1. MgGeP2 in P-4m2: r²SCAN elastic constant C11 136 GPa, elastic constant C12 19.7 GPa, elastic constant C13 51.6 GPa, elastic constant C33 128 GPa, elastic constant C44 39.7 GPa, elastic constant C66 15.1 GPa
2. Cs2NdReN4 in Pmn21: r²SCAN electronic contribution to the dielectric constant from r2SCAN 5.08
3. LiAg3Cl4 in I-42m: HSE theoretical min. direct gap 3.419 eV
4. In7P5S3 in R3m, light: lamp, lifetime: 1, gap: HSE06, bands: semilocal: HSE06, with r²SCAN's spin-orbit correction theoretical absorber band gap in the cell 1.51 eV
5. Tl3AsO4 in P63, (11-20) surface plane, outermost layer Tl, subsurface TlO, from the bulk band edges: r²SCAN E_vac − E_CBM 2.64 eV
6. Ca3Ta2O8 in C2/c, positive charge carriers (holes): HSE06+SOC Seebeck coefficient S at T = 900 K and doping concentration 1e+18 cm⁻³ 772 μV K⁻¹, Seebeck coefficient S at T = 900 K and doping concentration 1e+19 cm⁻³ 573 μV K⁻¹, Seebeck coefficient S at T = 900 K and doping concentration 1e+20 cm⁻³ 374 μV K⁻¹, Seebeck coefficient S at T = 900 K and doping concentration 1e+21 cm⁻³ 169 μV K⁻¹
7. Hf2MoAl in Fm-3m: r²SCAN interband contribution to ε2 at 0.5 eV 23, interband contribution to ε2 at 0.75 eV 15, interband contribution to ε2 at 1 eV 17, interband contribution to ε2 at 1.25 eV 44, interband contribution to ε2 at 1.5 eV 42, interband contribution to ε2 at 2 eV 18
8. Ag4SnSb in P4/mmm: PET-OMat-S (machine-learned potential) (remark: without LO-TO splitting) ω_max(Γ) 138 1/cm
9. Zr3NbAl2C2 in P3m1: LAK theoretical energy gap 0.00 eV
10. Ba2Te3O8 in C2/c: r²SCAN r2SCAN band gap without spin-orbit coupling 4.10 eV
11. BaIrGeO6 in P312, (11-20) surface plane, slab thickness = 5.1 Å: HSE (remark: not the ground state; doubtful: it includes the strain energy of another functional's geometry) E_surf 0.51 J m⁻²
12. Ti4PtGa in I422: MGGAC electronic DOS in a window of about ±0.2 eV centered on the Fermi energy 1.200 states/eV per atom